Computed values

- MgCd2SeTe2 (space group Imm2, No. 44): DFT (r2SCAN) unit cell volume (12 atoms) 387.3 Å³
- Ba2SrPbSe4 (space group P2/m, No. 10): PET-OMat-S (machine-learned potential) cell volume V 271.6 Å³, number of atoms in the cell 8
- Ba2CuAgN (space group P4/mmm, No. 123): DFT (r2SCAN) cell volume V 124.0 Å³, number of atoms in the cell 5
- spinel ZnGa2O4 (space group Fd-3m): PW91 unit cell volume 607.2 Å³, number of formula units Z 8
- AgHgTeI (space group Pmma): HSE06+D3 conventional cell volume 524.0 Å³, number of atoms in the cell 16, volume per atom 32.75 Å³
- LaScAsTe (space group R3m): HISS unit cell volume (hexagonal axes) 323.0 Å³, number of atoms in the cell 12, volume per atom 26.92 Å³
- HfIrCu4 (space group F-43m, No. 216): PET-OMat-S (machine-learned potential) unit cell volume 321.1 Å³, number of formula units Z 4
- Si3C2 (space group Imm2, No. 44): PET-MAD-S 1.6 (machine-learned potential) conventional cell volume (20 atoms) 246.5 Å³
- HfCoGa (space group P-62m, No. 189): DFT (PBEsol) unit cell volume (Z = 3) 132.0 Å³
- ZrCrO5 (space group Pm, No. 6): PET-MAD-S 1.6 (machine-learned potential) unit cell volume 85.44 Å³, number of formula units Z 1, volume per atom 12.21 Å³
- Mn5CoPd3Pt (space group P4mm, No. 99): DFT (PBEsol) unit cell volume 137.8 Å³, number of atoms in the cell 10
- PbHgSeTe (space group Pmm2, No. 25): revTPSS cell volume V 151.9 Å³, number of atoms in the cell 4
- Ge4I3Br5 (space group Cm, No. 8): r²SCAN+rVV10 volume of the conventional unit cell 772.0 Å³, number of formula units Z 2, volume per atom 32.17 Å³
- cubic SrF2: DFT-LDA unit cell volume (Z = 4) 181.2 Å³
- Li2MnSn2Ta4S9 (space group R3m, No. 160): r²SCAN+rVV10 cell volume (hexagonal axes) 986.6 Å³, number of atoms in the cell 54
- Hg2GeSiP4 (space group I-4, No. 82): hybrid DFT (HSE06) unit cell volume 347.1 Å³, number of formula units Z 2
- Ti3BeB5 (space group P-62m, No. 189): DFT (r2SCAN) conventional cell volume (Z = 1) 79.83 Å³
- Re2GaC (space group P63/mmc): DFT (r2SCAN) unit cell volume (Z = 2) 99.78 Å³
- Fe2PtNi (space group Pmmm, No. 47): DFT (PBEsol) volume of the conventional unit cell (Z = 1) 48.59 Å³, volume per atom 12.15 Å³
- SrCa7N4H4 (space group R3m, No. 160): hybrid DFT (HSE06) conventional cell volume (hexagonal axes) 789.0 Å³, number of formula units Z 3
- TaCoNiGa (space group F-43m, No. 216): BLYP volume of the unit cell (Z = 4) 220.2 Å³
- Cr16Ta15NbO88 (space group R3m): r²SCAN+rVV10 unit cell volume (hexagonal axes) 5036 Å³, number of formula units Z 3
- LiCuSe (space group P4/nmm): DFT (r2SCAN) volume of the unit cell (Z = 2) 99.42 Å³, volume per atom 16.57 Å³
- Na2TaNbO6 (space group R-3, No. 148): DFT (PBEsol) unit cell volume (hexagonal axes) 355.8 Å³, number of atoms in the cell 30
- Rb2CdSnTe4 (space group I-42m): r²SCAN+rVV10 unit cell volume 573.8 Å³, number of formula units Z 2, volume per atom 35.86 Å³
- Sc3AuHg2N2 (space group P-3m1): r²SCAN+rVV10 unit-cell volume 127.0 Å³, number of formula units Z 1, volume per atom 15.87 Å³
- Sr3Cr2O8 (space group R-3m, No. 166): DFT (PBEsol) unit cell volume (hexagonal axes, 39 atoms) 529.2 Å³
- PbCl4 (space group C2/c, No. 15): rVV10 unit cell volume 582.8 Å³, number of formula units Z 4
- TaSnS3Te (space group P3m1, No. 156): rev-vdW-DF2 unit cell volume 139.8 Å³, number of atoms in the cell 6
- Mn7S2Te5 (space group R3m, No. 160): DFT (r2SCAN) cell volume (hexagonal axes) 1232 Å³, number of formula units Z 3
- Mn6Ni5Cu25 (space group P4/mmm): DFT (r2SCAN) volume of the conventional unit cell (Z = 1) 421.9 Å³
- Hf2CN4 (space group P-3m1): DFT (PBEsol) conventional cell volume (7 atoms) 84.96 Å³